Calculated properties

r2SCAN predicts that In₅PtIrLa (Imm2) has a C11 of 131 GPa, a C12 of 73.2 GPa, a C13 of 52.0 GPa, a C22 of 149 GPa, a C23 of 81.7 GPa and a C33 of 133 GPa.
r²SCAN+rVV10 gives Fm3̄m Pd (111) on top of Pm3̄m VIr₃ (111) a work of separation per unit area of 4.74 J/m^2, a shortest interatomic distance across the interface of 2.69 Å and a contact potential difference V_CPD of -0.10 eV.
r2SCAN predicts that the (210) face of cubic perovskite MoBaO₃ (Pm3̄m) has an electron work function of 2.4 eV.
HSE06 gives the P–vacancy complex (P_Si–V_Si) in hafnium silicate (HfSiO₄) (I4₁/amd) (remark: P_Si–v_Si(+1) can rearrange into a lower defect; P_Si–v_Si can rearrange into a lower defect) a (0/+) charge transition level above the VBM of 2.05 eV and a (0/+) charge transition level below the CBM of 5.19 eV.